DFT results

Q: What does r2SCAN, harmonic give for Co₂NiBe₂B (P3̄m1, trigonal)?
A: The ω_upper/ω_lower of the lowest phonon gap (r2SCAN, 1 if none) is 1.18, the maximum phonon frequency (r2SCAN) is 581 cm-1, the lowest zone-center optical phonon frequency from r2SCAN (imaginary modes shown as negative) is 262 cm-1, the centroid of the Ni-projected phonon DOS calculated with r2SCAN is 247 cm-1, the one-dimensional root-mean-square displacement of nickel at 298 K from r2SCAN is 0.056 Å and the one-dimensional root-mean-square displacement of nickel at 0 K from r2SCAN is 0.0363 Å.

Q: What does r2SCAN, harmonic give for hexagonal LiZnSb (P6₃mc, hexagonal)?
A: The ω_upper/ω_lower of the lowest phonon gap (r2SCAN, 1 if none) is 1, the maximum phonon frequency (r2SCAN) is 281 cm-1 and the lowest zone-center optical phonon frequency from r2SCAN (imaginary modes shown as negative) is 66 cm-1.